DFT results

PBEsol+DMFT gives LaRu2Ga3 [P6/mmm] a γ of 15.594 mJ/(mol K²).
DFT-r2SCAN predicts that Sc₄SiTe₂Se [P2/m, no. 10] has a ΔE_hull of 5 meV/atom, a cohesive energy per atom of 4.85 eV atom⁻¹, a DOS at E_F of 0.47 per eV per atom, a Sommerfeld constant without mass enhancement of 8.80 mJ/(mol K²), a mass density of 4.90 g/cm3 and an energy of formation including the spin-orbit interaction of -1.361 eV atom⁻¹.
DFT-r2SCAN predicts that Ir₂MgSc [P4/mmm, no. 123] has a ΔE_hull of 6 meV/atom, a cohesive energy per atom of 5.77 eV atom⁻¹, a DOS at E_F of 0.31 per eV per atom, a Sommerfeld constant without mass enhancement of 2.96 mJ/(mol K²), a mass density of 12.06 g/cm3 and an energy of formation including the spin-orbit interaction of -0.743 eV atom⁻¹.
r2SCAN+rVV10 predicts that TaCoTe₂ [P2₁/c, no. 14] has a ΔE_hull of 83 meV/atom, a cohesive energy per atom of 4.89 eV atom⁻¹, a DOS at E_F of 0.21 per eV per atom, a Sommerfeld constant without mass enhancement of 1.96 mJ/(mol K²), a mass density of 9.00 g/cm3 and an energy of formation including the spin-orbit interaction of -0.300 eV atom⁻¹.
DFT-r2SCAN predicts that Cu₉Co₄Zr₁₁ [Cmmm, no. 65] has a ΔE_hull of 66 meV/atom, a cohesive energy per atom of 5.01 eV atom⁻¹, a DOS at E_F of 0.77 per eV per atom, a Sommerfeld constant without mass enhancement of 43.9 mJ/(mol K²) and a mass density of 7.60 g/cm3.
DFT-r2SCAN predicts that SnAl₂Ti₅ [I4/mcm, no. 140] has a ΔE_hull of 74 meV/atom, a cohesive energy per atom of 4.55 eV atom⁻¹, a DOS at E_F of 0.77 per eV per atom, a Sommerfeld constant without mass enhancement of 14.48 mJ/(mol K²), a mass density of 4.87 g/cm3 and an energy of formation including the spin-orbit interaction of -0.320 eV atom⁻¹.
DFT-r2SCAN gives CuPt₂ [Cmcm, no. 63] a ΔE_hull of 27 meV/atom, a cohesive energy per atom of 5.21 eV atom⁻¹, a DOS at E_F of 0.66 per eV per atom, a Sommerfeld constant without mass enhancement of 4.68 mJ/(mol K²), a mass density of 17.74 g/cm3 and an energy of formation including the spin-orbit interaction of -0.117 eV atom⁻¹.
DFT-r2SCAN predicts that Ni₃Sb with 4 of 18 Ni atoms replaced by Co and 2 of 6 Sb atoms by Pb (remark: it fails the test of stability) has a volume change vs. the unreacted elements of -17.9 %, a formation enthalpy ΔH_f of 0.0667 eV/atom and a formation energy relative to competing phases of 0.16 eV/atom.
r2SCAN+rVV10 gives Mg₂Sr₂Sb₃ [C2/m, no. 12] an entropy of lattice vibrations at 50 K of 40.6 J/(mol K), an entropy of lattice vibrations at 100 K of 110.6 J/(mol K), an entropy of lattice vibrations at 200 K of 211.4 J/(mol K), an entropy of lattice vibrations at 298 K of 276.5 J/(mol K), an entropy of lattice vibrations at 600 K of 396.2 J/(mol K) and an entropy of lattice vibrations at 1000 K of 484.4 J/(mol K).
DFT-r2SCAN predicts that Sn₃ZnRh₂Ca₂ [Cm, no. 8] has a ΔE_hull of 24 meV/atom, a cohesive energy per atom of 3.93 eV atom⁻¹, a DOS at E_F of 0.43 per eV per atom, a Sommerfeld constant without mass enhancement of 8.16 mJ/(mol K²), a mass density of 6.86 g/cm3 and an energy of formation including the spin-orbit interaction of -0.638 eV atom⁻¹.
DFT-r2SCAN gives Bi₂TmO₄Cl [P4/mmm, no. 123] a C_V,m at 50 K of 47.2 J/(mol K), a C_V,m at 100 K of 93.6 J/(mol K), a C_V,m at 200 K of 145.6 J/(mol K), a C_V,m at 298 K of 169.6 J/(mol K), a C_V,m at 600 K of 190.4 J/(mol K) and a C_V,m at 1000 K of 196.0 J/(mol K).
DFT-r2SCAN predicts that SrNi2Sn2 [Fddd] has a ΔE_hull of 37 meV/atom, a cohesive energy per atom of 3.91 eV atom⁻¹, a DOS at E_F of 0.60 per eV per atom, a Sommerfeld constant without mass enhancement of 7.15 mJ/(mol K²), a mass density of 6.76 g/cm3 and an energy of formation including the spin-orbit interaction of -0.389 eV atom⁻¹.
DFT-r2SCAN gives SrMg2Sn2 [P4/nmm] a ΔE_hull of 0.0 meV/atom, a cohesive energy per atom of 2.85 eV atom⁻¹, a DOS at E_F of 0.18 per eV per atom, a Sommerfeld constant without mass enhancement of 2.15 mJ/(mol K²), a mass density of 4.42 g/cm3 and an energy of formation including the spin-orbit interaction of -0.503 eV atom⁻¹.
DFT-r2SCAN gives CuRbC₂ [P4₂/mmc, no. 131] an entropy of lattice vibrations at 50 K of 27.6 J/(mol K), an entropy of lattice vibrations at 100 K of 57.2 J/(mol K), an entropy of lattice vibrations at 200 K of 100.0 J/(mol K), an entropy of lattice vibrations at 298 K of 130.4 J/(mol K), an entropy of lattice vibrations at 600 K of 190.0 J/(mol K) and an entropy of lattice vibrations at 1000 K of 236.8 J/(mol K).
DFT-r2SCAN predicts that AlGa₄Ag₃La₂ [P4̄m2, no. 115] has a ΔE_hull of 51 meV/atom, a cohesive energy per atom of 3.62 eV atom⁻¹, a DOS at E_F of 0.40 per eV per atom, a Sommerfeld constant without mass enhancement of 9.4 mJ/(mol K²) and a mass density of 7.20 g/cm3.
r2SCAN+U gives MnTiS₃O₁₂ [R3c, no. 161] an entropy of lattice vibrations at 50 K of 24 J/(mol K), an entropy of lattice vibrations at 100 K of 82 J/(mol K), an entropy of lattice vibrations at 200 K of 197 J/(mol K), an entropy of lattice vibrations at 298 K of 292 J/(mol K), an entropy of lattice vibrations at 600 K of 517 J/(mol K) and an entropy of lattice vibrations at 1000 K of 711 J/(mol K).